Calculated properties

GGA-PBE predicts that MnFeAs (P-62m) has a volume of the unit cell (9 atoms) of 117.4 Å³.
SevenNet-l3i5 (machine-learned potential) predicts that SnSb (Pmna) has a volume of the unit cell of 231.6 Å³, a number of atoms in the cell of 8 and a volume per atom of 28.95 Å³.
GGA-PBE predicts that Ta2As3P (#12) has a volume of the unit cell of 427.6 Å³ and a number of atoms in the cell of 24.
r²SCAN gives HfPd4PtAu4 (#65) a volume of the unit cell (Z = 2) of 327.2 Å³ and a volume per atom of 16.36 Å³.
HSEsol gives Ba3Ta2Se9 (P21/c) a volume of the unit cell of 1565 Å³, a number of atoms in the cell of 56 and a volume per atom of 27.94 Å³.
LAK predicts that fluorite TiO2 (Fm-3m) has a volume of the unit cell of 113.2 Å³, a number of formula units Z of 4 and a volume per atom of 9.435 Å³.
r²SCAN predicts that FeNiSi4 (#166) has a volume of the unit cell (hexagonal axes) of 229.3 Å³ and a number of atoms in the cell of 18.
PET-OMAD-S (machine-learned potential) predicts that Nb3MoSi2Ge2 (#25) (remark: doubtful: it relaxed to a cell whose proportions differ from the given one's by over 8%) has a volume of the unit cell of 127.9 Å³, a number of formula units Z of 1 and a volume per atom of 15.99 Å³.
r²SCAN predicts that Li3Ti3V5Co8Si8 (#160) has a volume of the unit cell (hexagonal axes, 81 atoms) of 1002 Å³ and a volume per atom of 12.37 Å³.
GGA-PBEsol predicts that rocksalt potassium bromide (#225) has a volume of the unit cell of 281.8 Å³, a number of atoms in the cell of 8 and a volume per atom of 35.22 Å³.
rev-vdW-DF2 gives Cs2TaSCl5 (I4mm) a volume of the unit cell of 541.4 Å³, a number of formula units Z of 2 and a volume per atom of 30.08 Å³.
DFT-LDA gives KNaCaY2ZrSb2SeCl2 (#129) a volume of the unit cell of 559.9 Å³ and a number of formula units Z of 2.
GGA-PBE predicts that MnZn (#221) (remark: not the ground state) has a volume of the unit cell (Z = 1) of 26.64 Å³.
r²SCAN gives InAl5N5P (#156) a volume of the unit cell (12 atoms) of 150.7 Å³.
GGA-PBEsol gives La4Pt3Zn (#25) a volume of the unit cell (Z = 1) of 198.4 Å³.
r²SCAN+D4 predicts that t-platinum dibismuthide has a volume of the unit cell of 235.5 Å³ and a number of formula units Z of 3.
optB88-vdW gives CdHg4S4Se (#160) a volume of the unit cell (hexagonal axes) of 822.1 Å³ and a number of formula units Z of 3.
MACE-MPA-0 (machine-learned potential) predicts that GeSiO4 (Pmn21) has a volume of the unit cell of 106.6 Å³, a number of atoms in the cell of 12 and a volume per atom of 8.886 Å³.
HSE gives HfRuIrAl (#216) a volume of the unit cell (16 atoms) of 241.0 Å³.
r²SCAN gives potarite (PdHg) (P4/mmm) a volume of the unit cell (Z = 1) of 34.98 Å³.
MS0 gives In2Ga3P3Se3 (#25) a volume of the unit cell (Z = 1) of 269.8 Å³ and a volume per atom of 24.53 Å³.
r²SCAN+rVV10 gives CuAlGeTe4 (I-4) a volume of the unit cell (Z = 2) of 408.5 Å³.
HSE predicts that YTaN2O (#42) has a volume of the unit cell (Z = 8) of 491.6 Å³.
r²SCAN gives CrB-type yttrium monosilicide a volume of the unit cell of 173.6 Å³ and a number of atoms in the cell of 8.